DFT results

NiMnFeS3 [P21/m] was studied in r²SCAN+rVV10, where its energy above the ground-state hull equals 141 meV/atom, its cohesive energy Ec equals 4.33 eV atom⁻¹, its D(EF) equals 0.12 per eV per atom, its bare electronic specific heat coefficient γ equals 1.68 mJ/(mol K²) and its density equals 4.24 g/cm^3.